{"formula": "WMoO6", "sg": "P21/c", "xc": "DFT (r2SCAN)", "elastic constant (C11) [GPa]": 133, "elastic constant (C12) [GPa]": 5.9, "elastic constant (C13) [GPa]": -67.7, "elastic constant (C22) [GPa]": 139, "elastic constant (C23) [GPa]": 31.1, "elastic constant (C33) [GPa]": 239}
{"formula": "Y3SiTe2", "sg": "Immm", "xc": "r2SCAN+rVV10", "elastic constant (C11) [GPa]": 120, "elastic constant (C12) [GPa]": 18.8, "elastic constant (C13) [GPa]": 57.7, "elastic constant (C22) [GPa]": 175, "elastic constant (C23) [GPa]": 24.0, "elastic constant (C33) [GPa]": 111}
{"formula": "Sc8C3NS3", "sg": "R-3m", "xc": "DFT (r2SCAN)", "elastic constant (C11) [GPa]": 261, "elastic constant (C12) [GPa]": 67.7, "elastic constant (C13) [GPa]": 63.1, "elastic constant (C33) [GPa]": 229, "elastic constant (C44) [GPa]": 95.8, "elastic constant (C14) [GPa]": -12.8}
{"formula": "AgZn4Ga", "sg": "C2/m", "xc": "DFT (r2SCAN)", "elastic constant (C11) [GPa]": 60.3, "elastic constant (C12) [GPa]": 65.1, "elastic constant (C13) [GPa]": 61.3, "elastic constant (C22) [GPa]": 154, "elastic constant (C23) [GPa]": 75.6, "elastic constant (C33) [GPa]": 155}
{"formula": "Ta2NiSi2", "sg": "C2/m", "xc": "DFT (r2SCAN)", "elastic constant (C11) [GPa]": 372, "elastic constant (C12) [GPa]": 175, "elastic constant (C13) [GPa]": 136, "elastic constant (C22) [GPa]": 352, "elastic constant (C23) [GPa]": 168, "elastic constant (C33) [GPa]": 402}
{"formula": "AuSbS2", "sg": "P-1", "xc": "r2SCAN+rVV10", "elastic constant (C45) [GPa]": 1.9, "elastic constant (C46) [GPa]": 10.7, "elastic constant (C56) [GPa]": 6.8}
{"formula": "C10H10N8Ni", "sg": "P-1", "xc": "r2SCAN+rVV10", "elastic constant (C45) [GPa]": -0.9, "elastic constant (C46) [GPa]": 1.9, "elastic constant (C56) [GPa]": -1.1}
{"formula": "Ho(TeO3)Cl", "sg": "Pnma", "xc": "DFT (r2SCAN)", "elastic constant (C11) [GPa]": 41.8, "elastic constant (C12) [GPa]": 13.3, "elastic constant (C13) [GPa]": 36.4, "elastic constant (C22) [GPa]": 160, "elastic constant (C23) [GPa]": 30.4, "elastic constant (C33) [GPa]": 117}
{"formula": "KB3H8", "sg": "P21/m", "xc": "DFT (r2SCAN)", "elastic constant (C11) [GPa]": 18.4, "elastic constant (C12) [GPa]": 6.4, "elastic constant (C13) [GPa]": 10.9, "elastic constant (C22) [GPa]": 31.2, "elastic constant (C23) [GPa]": 5.6, "elastic constant (C33) [GPa]": 18.8}
{"formula": "Co2Ni4Zn", "sg": "C2/m", "xc": "DFT (r2SCAN)", "elastic constant (C11) [GPa]": 332, "elastic constant (C12) [GPa]": 176, "elastic constant (C13) [GPa]": 109, "elastic constant (C22) [GPa]": 267, "elastic constant (C23) [GPa]": 159, "elastic constant (C33) [GPa]": 326}
{"formula": "Ca2Au3In4Si2", "sg": "Cmmm", "xc": "DFT (r2SCAN)", "elastic constant (C44) [GPa]": 28.8, "elastic constant (C55) [GPa]": 28.8, "elastic constant (C66) [GPa]": 34.0}
{"formula": "LaZn2Ga2", "sg": "I4/mmm", "xc": "DFT (r2SCAN)", "elastic constant (C11) [GPa]": 151, "elastic constant (C12) [GPa]": 30.9, "elastic constant (C13) [GPa]": 59.1, "elastic constant (C33) [GPa]": 122, "elastic constant (C44) [GPa]": 66.1, "elastic constant (C66) [GPa]": 50.7}
{"formula": "Ti2Nb3Mo2", "sg": "C2/m", "xc": "DFT (r2SCAN)", "elastic constant (C46) [GPa]": -6.6}
{"formula": "MgZnCo4S8", "sg": "F-43m", "xc": "DFT (r2SCAN)", "elastic constant (C11) [GPa]": 162, "elastic constant (C12) [GPa]": 86.3, "elastic constant (C44) [GPa]": 66.2}
{"formula": "Th6Mn23-type Hf6Co23", "xc": "DFT (r2SCAN)", "elastic constant (C11) [GPa]": 277, "elastic constant (C12) [GPa]": 133, "elastic constant (C44) [GPa]": 110}
{"formula": "Sr3LaFe2O8", "sg": "Amm2", "xc": "r2SCAN+U", "elastic constant (C11) [GPa]": 235, "elastic constant (C12) [GPa]": 75.3, "elastic constant (C13) [GPa]": 95.2, "elastic constant (C22) [GPa]": 236, "elastic constant (C23) [GPa]": 92.8, "elastic constant (C33) [GPa]": 219}